Computed values

Zr3Cu4Ga2 in C2/m; r2SCAN; states at the Fermi level: 0.60 per eV per atom
SrNi4GeP2 in P4/mmm, #123; r2SCAN; states at the Fermi level: 0.66 per eV per atom
Ta4Mn3Ru in Pmmm; r2SCAN; states at the Fermi level: 0.26 per eV per atom
La2NiGa2 in C2/m, #12; r2SCAN; states at the Fermi level: 0.76 per eV per atom